Calculated properties

Immm Nb3B4(001) on F-43m BP(110) was studied in r2SCAN+rVV10, where its shortest nearest-neighbor distance across the interface equals 2.23 Å and its interfacial dipole energy equals -1.63 eV.
Within r2SCAN+rVV10, hexagonal niobium nitride (10$\bar{1}$1) on rhombohedral bismuth telluride (0001) is found to have a shortest nearest-neighbor distance across the interface of 2.78 Å.
cubic PtSn$_2$(110) on trigonal silicon nitride (10$\bar{1}$0) was studied in r2SCAN+rVV10, where its shortest nearest-neighbor distance across the interface equals 2.08 Å and its interfacial dipole energy equals -0.49 eV.
tetragonal TaMoN(001) on tetragonal Ba$_2$ZrS$_4$(001) was studied in r2SCAN+rVV10, where its shortest nearest-neighbor distance across the interface equals 2.72 Å and its interfacial dipole energy equals -0.246 eV.
P-62m TaN(11-20) on I4/m Nb5Te4(110) was studied in r2SCAN+rVV10, where its shortest nearest-neighbor distance across the interface equals 2.12 Å.
hexagonal tantalum diboride (10$\bar{1}$1) on orthorhombic dicalcium silicide (001) was studied in r2SCAN+rVV10, where its shortest nearest-neighbor distance across the interface equals 2.15 Å and its interfacial dipole energy equals 1.91 eV.
Within r2SCAN+rVV10, Cmcm ScGe(111) on R3m MoS2(0001), fit 2 is found to have a shortest nearest-neighbor distance across the interface of 2.68 Å and an interfacial dipole energy of -0.531 eV.
orthorhombic cadmium diphosphide (010) on trigonal silica(10$\bar{1}$0) was studied in r2SCAN+rVV10, where its shortest nearest-neighbor distance across the interface equals 2.04 Å.